Calculated properties

cobaltous hydroxide (Fdd2)
functional: r2SCAN
heat of formation: -1.03 eV/atom
experiment: Co(OH)2 (P-3m1): formation enthalpy -541 kJ/mol (298 K)

manganese(II) orthosilicate (P-42m)
functional: r2SCAN
heat of formation: -2.35 eV/atom
experiment: Mn2SiO4 (Pnma): formation enthalpy -1730.5 kJ/mol, or -2.5622 eV/atom (298 K)

CdLi4P2 (R-3m)
functional: r2SCAN+rVV10
heat of formation: -0.60 eV/atom

LiNa6P5O16 (Cc)
functional: r2SCAN+rVV10
heat of formation: -2.42 eV/atom

K2Hg3Te4 (Ibam)
functional: r2SCAN+rVV10
heat of formation: -0.56 eV/atom

MoTiTe4 (Pmn2_1)
functional: r2SCAN+rVV10
remark: doubtful: it includes the strain energy of another functional's geometry
heat of formation: -0.45 eV/atom

SnAgF8 (C2/m)
functional: PBE
heat of formation: -1.54 eV/atom

BeAg2GeTe4 (I-4)
functional: r2SCAN+rVV10
heat of formation: -0.16 eV/atom